DFT results

Calculations on BaCu2(AsO4)2 (P21/c) with r2SCAN yield a shear modulus G of 23.3 GPa, an elastic modulus of 61.7 GPa, a Poisson ratio of 0.33, a density of 4.95 g cm⁻³, an incompressibility K of 51.5 GPa and a universal anisotropy of 5.4.
With r2SCAN with HSE06 band edges, we obtain for the Cu_i defect in orthorhombic tungsten trioxide (Pbcn) (remark: further charges may be stable) an E_ZPL (electron capture, initial charge +3) of 2.12 eV.
With HSE06, we obtain for Tl3TiCl6 (P21/c) a computed lowest direct bandgap of 2.54 eV and a computed E_gap with SO coupling of 2.51 eV.
Calculations on Cu2In2S3Te (C2) (at 1 GPa) with HSE06 yield a maximum distance from In to its first-shell neighbors of 2.734 Å and a relative change in volume ΔV/V_0 of -2.057 %.
With HSE06 + spin-orbit coupling, we obtain for SrGaSn (P63/mmc) a 300 K intrinsic carrier concentration of 4.7e+20 cm^-3, a 600 K intrinsic carrier concentration of 5e+20 cm^-3 and a 900 K intrinsic carrier concentration of 5.4e+20 cm^-3.
Calculations on MgMn5O6 (P21) with r2SCANh yield a computed lowest direct bandgap of 1.89 eV, a density of 4.27 g cm⁻³ and a signed distance to the hull of all other phases (positive above) of 20 meV atom⁻¹.
With r2SCAN+U+rVV10, we obtain for V2WBr12 (C2/m) a net spin moment of 0.3 μB per atom.
With r2SCAN+U, we obtain for MnFe2F6 (P42/mnm) a net spin moment of 0.0 μB per atom.
Calculations on MgGaAlO4 (Imma) (against: water) with G₀W₀@r2SCAN yield a computed QP gap at the G0W0 level of 6.57 eV.
Calculations on the (100) surface of NaGdTi2O6 (Pmn21) with r2SCAN+U yield a γ_surf of 1.3 J/m².
With r2SCAN+rVV10 with HSE06 band edges, we obtain for Pnma TiSi(001) on P63/mmc Zr2N2S(10-10) (remark: this method failed a lab check: a barrier's change between two metals on one substrate) an n-type Schottky barrier of 0.02 eV and a p-type Schottky barrier of 1.41 eV.
With r2SCAN, we obtain for HoMn2PN (Cmcm) an average volume per atom of 14 Å^3/atom.
Calculations on the Cl_S defect (3-fold site) in LaCr6S8 (R-3) (on 1 of 16 sublattice sites) with vdW-DF-cx yield an average DOS within approximately ±0.4 eV of the Fermi level of 0.400 states/eV per atom.
Calculations on the V_Ga defect in Zr2Pt2GaBi (I-42d) with DD-RSH-CAM (remark: further charges may be stable) yield a (+/0) charge transition level above the VBM of 0.31 eV, a (+/0) charge transition level below the CBM of 0.74 eV, a (0/-) charge transition level above the VBM of 0.64 eV, a (0/-) charge transition level below the CBM of 0.42 eV, a (-/2-) charge transition level above the VBM of 0.72 eV and a (-/2-) charge transition level below the CBM of 0.34 eV.
With r2SCAN, we obtain for BaAu4Si2 (Cmmm) a bare conduction-electron plasma energy E_p of 5.37 eV, a minimum Drude plasma frequency over polarization directions of 5.21 eV, a lowest-energy plasmon of 11.89 eV, a solar absorptance α_s (opaque) of 42 %, a VLT (10 nm film) of 25 % and a width of the hyperbolic frequency range of 0.00 eV.
With r2SCAN, we obtain for Mg6CoRu3 (R32) a bulk elastic modulus of 98 GPa.